Calculated properties

Q: What does PBEsol give for CdPbSSe (Pmm2)?
A: The cell volume is 124.9 Å³ and the number of atoms in the cell is 4.

Task: estimate the PBEsol result for HfZr₂NbN₄ (I-4m2).
Answer: volume of the unit cell 181.8 Å³ and number of formula units Z 2

Task: estimate the r2SCAN result for Cu₃SBr (Fmm2).
Answer: cell volume (Z = 8) 676.0 Å³

Task: estimate the r2SCAN result for Pd2Pt6Si (Immm).
Answer: unit cell volume 267.8 Å³ and number of atoms in the cell 18

Task: estimate the SCAN result for LiBaAs (P-6m2).
Answer: unit cell volume (Z = 1) 81.92 Å³

Q: What does PBE give for Sr2InNbN4 (C2/m)?
A: The cell volume V (Z = 2) is 231.9 Å³.

Task: estimate the r2SCAN+rVV10 result for Zr3S4Se2 (Cm).
Answer: conventional cell volume (18 atoms) 428.8 Å³

Q: What does r2SCAN+SOC give for CaScPt2Zn (I-4m2)?
A: The unit-cell volume (Z = 2) is 200.5 Å³ and the volume per atom is 20.05 Å³.

Q: What does PET-OMAD-S (machine-learned potential) give for SrIn₄ (I4/mmm)?
A: The conventional cell volume (Z = 2) is 284.6 Å³.

Q: What does r2SCAN give for LuGaS₂ (R3m)?
A: The unit cell volume (hexagonal axes, Z = 3) is 281.0 Å³.

Task: estimate the PBEsol result for LaInO3 (P63/mmc).
Answer: unit cell volume (10 atoms) 154.7 Å³ and volume per atom 15.47 Å³

Q: What does r2SCAN give for YCoH₃ (Cmcm)?
A: The unit cell volume (20 atoms) is 186.6 Å³ and the volume per atom is 9.330 Å³.

Task: estimate the MACE-MPA-0 (machine-learned potential) result for marcasite-type RuN₂.
Answer: cell volume (Z = 2) 56.35 Å³

Q: What does r2SCAN+rVV10 give for Y₄Zr₄O₅N₄I₆ (P-4m2)?
A: The conventional cell volume (Z = 1) is 517.7 Å³ and the volume per atom is 22.51 Å³.

Q: What does r2SCAN give for Sr₂LaTaO₆ (P2₁/c)?
A: The unit cell volume is 301.2 Å³ and the number of formula units Z is 2.

Q: What does r2SCAN give for GaAl₄P₄Sb (C2)?
A: The volume of the conventional unit cell is 439.9 Å³ and the number of formula units Z is 2.

Task: estimate the r2SCAN result for Nb₃SnTe₆ (P6₃22).
Answer: volume of the unit cell (20 atoms) 589.2 Å³

Q: What does Stillinger-Weber (force field) give for 9R-ZnS?
A: The volume of the conventional unit cell (hexagonal axes, 18 atoms) is 355.5 Å³.

Q: What does PET-OMAD-S+D3(BJ) (machine-learned potential) give for Ag₂AlGaTe₄ (I-4)?
A: The volume of the unit cell is 462.4 Å³ and the number of atoms in the cell is 16.

Task: estimate the PET-OMat-S (machine-learned potential) result for LaInCu₂Te₄ (P2/m).
Answer: volume of the conventional unit cell (Z = 1) 239.7 Å³ and volume per atom 29.96 Å³

Q: What does PET-MAD-S 1.6+D3(BJ) (machine-learned potential) give for BaSr2Al2MoO9 (P-3m1)?
A: The unit cell volume (Z = 1) is 172.8 Å³.

Task: estimate the PET-OMat-S+D3(BJ) (machine-learned potential) result for Ga₃Al₃As₂Sb₄ (P3m1).
Answer: cell volume V (12 atoms) 324.7 Å³

Task: estimate the r2SCAN result for CaNi₂GeAs (I4mm).
Answer: unit-cell volume 163.0 Å³ and number of formula units Z 2

Task: estimate the PBE result for B2 RuTi (Pm-3m).
Answer: unit-cell volume 29.21 Å³ and number of atoms in the cell 2